Simulation summary

According to rev-vdW-DF2, octaiodotrisilane (C2, monoclinic) has a volume of the conventional unit cell of 858.7 Å³ and a number of formula units Z of 2.